{"compound": "GeCl4", "space_group": "I-42m, #121", "system": "6 GPa", "method": "DFT-LDA", "theoretical direct band gap [eV]": 3.441}
{"compound": "Sc2SbTe", "space_group": "R-3m", "method": "r2SCAN+rVV10", "density of states at the Fermi level with spin-orbit coupling [per eV per atom]": 0.52}
{"compound": "NbScB4", "space_group": "Immm, #71", "method": "r²SCAN", "worst-axis resistivity scaling figure of merit ρ_0 × λ [×10⁻¹⁶ Ω m²]": 21.1}
{"compound": "In2ScYN4", "space_group": "C2/m, #12", "method": "WC", "theoretical bandgap energy [eV]": 1.8}
{"compound": "Co3Cu6Y3Ba6O22", "space_group": "P2/m, #10", "method": "HSE", "theoretical bandgap energy [eV]": 0.0}
{"compound": "NiAg4F6", "space_group": "P4/mnc, #128", "method": "r2SCAN+U", "T_CW [K]": -0.92}
{"compound": "Al3Ni2Ca", "space_group": "P6/mmm, #191", "method": "r²SCAN", "worst-axis resistivity scaling figure of merit ρ_0 × λ [×10⁻¹⁶ Ω m²]": 12.2}
{"compound": "RuAsP", "space_group": "Pmn21, #31", "method": "r²SCAN", "average Ru vibrational frequency ω_av [cm^-1]": 217, "average As vibrational frequency ω_av [cm^-1]": 210, "average P vibrational frequency ω_av [cm^-1]": 346}
{"compound": "PuAgCsCl6", "space_group": "P-31c, #163", "method": "r2SCAN+U", "E_hull [meV atom⁻¹]": 27, "ρ [g/cc]": 3.54}
{"compound": "K2HgO2", "space_group": "I4/mmm", "system": "holes", "method": "HSE06 + spin-orbit coupling", "(PF/τ)_max (300 K) [×10¹⁰ W/(m K² s)]": 8.4, "(PF/τ)_max (600 K) [×10¹⁰ W/(m K² s)]": 18, "(PF/τ)_max (900 K) [×10¹⁰ W/(m K² s)]": 21}
{"compound": "NbLiO2", "space_group": "P63/mmc, #194", "method": "r²SCAN", "rms vibrational amplitude of lithium along a single axis at T = 298 K [Å]": 0.113, "rms vibrational amplitude of niobium along a single axis at T = 298 K [Å]": 0.046, "rms vibrational amplitude of oxygen along a single axis at T = 298 K [Å]": 0.063}
{"compound": "ZnInGaTeSe3", "space_group": "P1", "method": "r2SCAN + spin-orbit coupling", "intrinsic σ/τ at 900 K [×10¹⁸ per Ω m s]": 0.00051}